Calculated properties

crystal	space group	functional	remark	result
Al3B5Sb8	Imm2	rev-vdW-DF2	-	cell volume V (32 atoms) 786.5 Å³; volume per atom 24.58 Å³
Au5IrRb6Sb4	P2/m	r²SCAN+rVV10	-	cell volume V (16 atoms) 512.8 Å³
GaCsSe2	C2/c	DFT (PBEsol)	-	cell volume V (Z = 4) 532.3 Å³
Y2Sc5AlN8	P4/mmm	DFT (PBEsol)	-	cell volume V 187.5 Å³; number of formula units Z 1
URh5Al2	I4/mmm	r2SCAN meta-GGA	-	cell volume V (16 atoms) 233.8 Å³
orthorhombic Y2TiO5	Pnma	HSE06 hybrid DFT	-	cell volume V (Z = 4) 426.2 Å³
Zn3V	Pm-3m	DFT (PBE)	-	cell volume V 55.92 Å³; number of formula units Z 1
Mg2B3	C2/m	BLYP	doubtful: the cell's symmetry or starting geometry may have kept it from a lower structure	cell volume V 141.0 Å³; number of formula units Z 2
TlGa2O6H6F3	P-3c1	HSE06+D3	-	cell volume V 337.3 Å³; number of formula units Z 2; volume per atom 9.370 Å³
CaSr4O5	I4/m	DFT (PBEsol)	-	cell volume V (20 atoms) 323.2 Å³
Al2STe2	Imm2	DFT-LDA	-	cell volume V (10 atoms) 272.5 Å³
stannite CdCu2GeSe4	-	r2SCAN meta-GGA	-	cell volume V 369.5 Å³; number of formula units Z 2
AlIn3P4	R3m	GFN1-xTB (tight binding)	-	cell volume V (hexagonal axes) 602.7 Å³; number of formula units Z 3; volume per atom 25.11 Å³
SnZnO3	Amm2	WC	-	cell volume V (Z = 2) 165.8 Å³; volume per atom 16.58 Å³
CuSbCl4	C2/m	DFT-LDA	-	cell volume V (Z = 2) 259.9 Å³
Ge2H6O2S	Cmcm	rVV10	-	cell volume V 601.2 Å³; number of formula units Z 4; volume per atom 13.66 Å³
Au2AgI3	Cmc21	r²SCAN+rVV10	-	cell volume V 784.8 Å³; number of atoms in the cell 24
GeI2	P63mc	rev-vdW-DF2	-	cell volume V 214.1 Å³; number of atoms in the cell 6
YScPdCu	Amm2	r2SCAN meta-GGA	-	cell volume V (Z = 2) 160.9 Å³
TiIn7Sc7SrF48	P1	r²SCAN0	-	cell volume V 1012 Å³; number of atoms in the cell 64
Pd2ZrHf3	P4mm	HSE03	-	cell volume V (6 atoms) 117.8 Å³
Hf3C	P63/mmc	r2SCAN meta-GGA	-	cell volume V 142.7 Å³; number of atoms in the cell 8
AlInZr2	P4/mmm	r²SCAN+SOC	-	cell volume V (4 atoms) 82.22 Å³
Mg2Zn2Se3Te	Cm	r2SCAN meta-GGA	-	cell volume V 360.6 Å³; number of formula units Z 2; volume per atom 22.54 Å³
rock-salt ScP	Fm-3m	TM	-	cell volume V 147.8 Å³; number of atoms in the cell 8
MgO	P63/mmc	PET-OMAD-S (machine-learned potential)	-	cell volume V (Z = 2) 71.17 Å³
Hf2VRh	P4/mmm	DFT (PBEsol)	-	cell volume V 67.24 Å³; number of formula units Z 1
InNi2IrB	P4/mmm	DFT (PBEsol)	-	cell volume V (5 atoms) 62.43 Å³; volume per atom 12.49 Å³
Ti2CSb	P63/mmc	DFT (PBEsol)	-	cell volume V (8 atoms) 116.3 Å³
MnSrBaO4	I4mm	HSE06 hybrid DFT	-	cell volume V 190.9 Å³; number of atoms in the cell 14
ZnScInO4	R3m	MACE-MPA-0+D3(BJ) (machine-learned potential)	-	cell volume V (hexagonal axes) 269.5 Å³; number of formula units Z 3; volume per atom 12.83 Å³
FeRhPt	P4/nmm	MACE-MPA-0 (machine-learned potential)	-	cell volume V (Z = 2) 85.11 Å³